Calculated properties

* monoclinic C2H12ClNNa2O8P2 [No. 11]: r²SCAN+rVV10 shear modulus 14.0 GPa, Young's modulus 36.4 GPa, Poisson ratio 0.30, density 1.93 g/cm³, hydrostatic bulk modulus 29.5 GPa, universal anisotropy index 0.75
* hexagonal AgCuIrMg3Y3 [No. 174]: DFT (r2SCAN) shear modulus 22.6 GPa, Young's modulus 60.8 GPa, Poisson ratio 0.35, density 5.93 g/cm³, hydrostatic bulk modulus 66.3 GPa, universal anisotropy index 0.66
* cubic ZnCo2S4 (zinc cobalt sulfide) [No. 227]: DFT (r2SCAN) shear modulus 63 GPa, Young's modulus 160 GPa
* monoclinic ZnBiO2Cl [No. 11]: DFT (r2SCAN) shear modulus 20 GPa, Young's modulus 52 GPa